r2SCAN with HSE06 band edges gives Li on Sr's site in Sr3GeO5 (P4/ncc) (site 8f at 0.06 0.94 0.25, in the growth that favours it most) (remark: further charges may be stable) an energy of formation for net charge 0 with the electron chemical potential at the VBM of 1.39 eV and an energy of formation for net charge -1 with the electron chemical potential at the VBM of 2.71 eV.

r2SCAN with HSE06 band edges gives Ir vacancy in IrV3O9 (C2/c) (in the growth that favours it most) (remark: further charges may be stable) an energy of formation for net charge -3 with the electron chemical potential at the VBM of 5.40 eV.

r2SCAN with HSE06 band edges gives P_i in zinc-blende Ge0.5Si0.5 (in the growth environment that most promotes this defect) an energy of formation for net charge +1 with the electron chemical potential at the VBM of 3.38 eV, an energy of formation for net charge 0 with the electron chemical potential at the VBM of 3.91 eV and an energy of formation for net charge -1 with the electron chemical potential at the VBM of 4.47 eV.

r2SCAN with HSE06 band edges gives P_Si in LiAlSi2O6 (C2/c) (in the growth environment that most promotes this defect) an energy of formation for net charge +1 with the electron chemical potential at the VBM of -3.34 eV, an energy of formation for net charge 0 with the electron chemical potential at the VBM of 3.04 eV and an energy of formation for net charge -1 with the electron chemical potential at the VBM of 8.12 eV.